Q: What does r²SCAN+D3(BJ) give for tetragonal YOF?
A: The ⟨ε∞⟩ is 3.213, the n_avg (long-wavelength limit, mean over directions) is 1.793 and the Δn (ne − no) is -0.122.
In experiments on YOF (P4/nmm), the refractive index is 1.728 (tetragonal, at 589 nm, middle principal value).

Task: estimate the r2SCAN result for HfTaCAs [P-6m2].
Answer: free-carrier plasma energy without interband screening 2.44 eV, minimum unscreened plasma energy over polarizations 2.21 eV, lowest plasmon excitation energy 21.26 eV, localized surface plasmon resonance quality factor −ε1/ε2 at 633 nm 0.07, solar absorptance at zero transmittance 45 % and visible transmittance T_vis at a film thickness of 10 nm 27 %

Task: estimate the HSE06 result for NiAs-type TiSe.
Answer: DOS near EF (about ±0.4 eV) 0.406 states/eV per atom

Q: What does HSE06 give for the (010) surface of NaLa2OsO6 [P21/c] (ending in O over O and La, from the bulk band edges)?
A: The surface ionization energy is 5.68 eV.

Q: What does HISS+SOC give for a (100) slab of La₂NiAl₄Ge₂ [I4/mmm] (6.3-Å-thick slab)?
A: The DOS near EF (about ±0.2 eV) is 0.309 states/eV per atom.

Task: estimate the r²SCAN+rVV10 result for Gd₃Ir₂Te [Pmn2₁] (remark: the magnetic order is undecided).
Answer: total magnetic moment per atom 3.58 μ_B/atom

Task: estimate the r2SCAN result for Pd₃Ag₂Al [Cmmm].
Answer: average QTAIM charge of Pd -0.66 e, average QTAIM charge of Ag 0.05 e and average QTAIM charge of Al 1.88 e

Q: What does r2SCAN give for KHC₄O₄Cl₂ [P1]?
A: The 45 component of the elastic stiffness tensor in Voigt notation is -0.8 GPa, the 46 component of the elastic stiffness tensor in Voigt notation is -6.1 GPa and the 56 component of the elastic stiffness tensor in Voigt notation is -1.1 GPa.

Q: What does r²SCAN+rVV10 give for Y₄AgTeSe₂ [P2/m]?
A: The 5p orbital population per Te atom (occupied states) is 4.5, the occupied Te 5p band centre relative to EF is -4.31 eV, the 4p orbital population per Se atom (occupied states) is 4.6 and the occupied Se 4p band centre relative to EF is -4.97 eV.

Task: estimate the HSE06 result for rock-salt ZrN.
Answer: bulk elastic modulus 275 GPa
When it is measured, the bulk modulus is 248 GPa.

Q: What does r²SCAN+rVV10 give for InSe(0001) (P-6m2) with a MoSi₂(110) (I4/mmm) overlayer?
A: The minimum atom–atom distance between film and substrate is 2.61 Å and the potential step due to the interface dipole is -0.23 eV.

Task: estimate the r2SCAN result for Sr₂Pd₄Ga₃Ge [P-4m2].
Answer: minimum palladium–gallium bond distance d_min 2.53 Å, minimum palladium–germanium bond distance d_min 2.56 Å and minimum strontium–palladium bond distance d_min 3.34 Å

Task: estimate the r2SCAN result for Ti₃TaCo₄ [R-3m].
Answer: average QTAIM charge of Ti 1.34 e, average QTAIM charge of Ta 0.77 e and average QTAIM charge of Co -1.19 e

Q: What does rev-vdW-DF2 give for PtB [R-3m]?
A: The DOS near EF (about ±0.2 eV) is 0.183 states/eV per atom and the average vF is 3.934 10⁵ m/s.

Q: What does r2SCAN give for Sr₂NiAgAs₄ [Amm2] (remark: metallic, and in good metals electrons carry most of the heat)?
A: The ratio of bulk modulus to shear modulus is 2.77, the speed of longitudinal sound waves is 4.12 km s⁻¹, the shear wave velocity is 2.03 km s⁻¹, the Debye-averaged speed of sound is 2.28 km s⁻¹, the Debye temp. is 243 K and the theoretical minimum κL is 0.58 W/(m K).

Q: What does r²SCAN+U give for NaMnCrF₆ [P321]?
A: The average QTAIM atomic volume of Na is 8.2 Å3, the average QTAIM atomic volume of Mn is 10.3 Å3, the average QTAIM atomic volume of Cr is 7.5 Å3 and the average QTAIM atomic volume of F is 15.0 Å3.